Calculated properties

According to r²SCAN+rVV10, sodium calcium antimonide (Na₂Ca₃Sb₄) (space group P2₁/c, No. 14) has a calculated smallest direct gap of 0.89 eV.
According to r²SCANh, lead yttrium fluoride (Pb₂YF₇) (space group P1, No. 1) has a calculated smallest direct gap of 5.87 eV, a ρ_calc of 7.24 g cm⁻³ and an energy relative to competing phases of 3 meV atom⁻¹.